We ran r2SCAN with spin-orbit coupling on HfPdGe (space group Pnma, No. 62) and found that its signed inversion gap at the r2SCAN level (positive if normal, negative if inverted) is -1.82 eV.